{"formula": "1T-SnSSe", "xc": "PBE+D3(BJ)", "unit cell volume [Å³]": 71.77, "number of atoms in the cell": 3}
{"formula": "WPb2", "sg": "P6422, no. 181", "xc": "SevenNet-0 (machine-learned potential)", "remark": "doubtful: it relaxed to a cell whose proportions differ from the given one's by over 8%", "unit cell volume (Z = 3) [Å³]": 220.7}
{"formula": "Ta4BeSi", "sg": "P4/nbm, no. 125", "xc": "DFT-PBE", "unit cell volume [Å³]": 186.7, "number of atoms in the cell": 12}
{"formula": "Mg2ScTaO6", "sg": "P4/mmm", "xc": "SevenNet-l3i5 (machine-learned potential)", "unit cell volume (10 atoms) [Å³]": 127.6}